DFT results

According to DFT-HSE06, AlIn$_{4}$P$_{4}$Sb (P1) has a mean distance from Al to its 4 nearest neighbours of 2.450 Å.